Simulation summary

compound & symmetry & case & functional & remark & result \\
\hline
Ba3SrSn2 & Ibam & - & r²SCAN + spin-orbit coupling & The undoped crystal's own electrons and holes change the coefficient by 10 μV/K or more up to 10¹⁸ per cm³ at 300 K, up to 10¹⁹ at 600 K and up to 10²⁰ at 900 K, and the second set's often at heavier doping and lower temperature too. Those values hang on the gap, and on giving electrons and holes the same relaxation time. r2SCAN usually makes a gap too narrow & conductivity-to-relaxation-time ratio (undoped, a direction, 300 K) 0.081 ×10¹⁸ per Ω m s; conductivity-to-relaxation-time ratio (undoped, a direction, 600 K) 0.81 ×10¹⁸ per Ω m s; conductivity-to-relaxation-time ratio (undoped, a direction, 900 K) 2.5 ×10¹⁸ per Ω m s; undoped electrical conductivity over relaxation time along the b axis at 300 K 0.011 ×10¹⁸ per Ω m s; undoped electrical conductivity over relaxation time along the b axis at 600 K 0.35 ×10¹⁸ per Ω m s; undoped electrical conductivity over relaxation time along the b axis at 900 K 1.5 ×10¹⁸ per Ω m s \\
AgAsSe$_{2}$ (11-20) surface & R-3m, #166 & terminated by AgAsSe$_{2}$ over AgAsSe$_{2}$ & r²SCAN & - & Δz of surface Ag (positive away from the slab center) -0.20 Å; Δz of surface As (positive away from the slab center) -0.20 Å; Δz of surface Se (positive away from the slab center) -0.01 Å \\